Measurements on LiIO3 (P63) find a thermal conductivity of 0.65 W/(m K) (along c, 300 K). Calculations on hexagonal lithium iodate (temperature: 300) with Boltzmann equation in the hybrid HSE06 yield an average lattice thermal conductivity at 300 K from the Boltzmann transport equation (HSE06) of 1.77 W/m-K, a smallest principal value of the HSE06 BTE lattice thermal conductivity tensor at 300 K of 1.75 W/m-K, a κph anisotropy ratio (max/min, 300 K, HSE06-BTE) of 1.03, a phonon ⟨Γ/ω⟩ at 300 K (HSE06, BTE) of 6.95 % and a relative coherence contribution to the lattice thermal conductivity at 300 K (BTE, HSE06) of 21.71 %.